DFT results

Compound  Space group  Theory  Result
Mg4NiGa3  Pmm2  DFT (r2SCAN)  unscreened Drude plasma energy 5.60 eV; unscreened plasma energy (minimum over polarisation directions) 3.32 eV; lowest plasmon energy 13.25 eV; localized surface plasmon resonance quality factor −ε1/ε2 at 633 nm 0.35; solar absorptance of an opaque sample 30 %; visible light transmittance of a 10 nm film 16 %
Y2MgIn  Fm-3m  DFT (r2SCAN)  unscreened Drude plasma energy 2.83 eV; lowest plasmon energy 12.22 eV; interband absorption onset energy 0.56 eV; solar absorptance of an opaque sample 45 %; visible light transmittance of a 10 nm film 22 %; average imaginary part of the interband relative permittivity (800–2500 nm) 25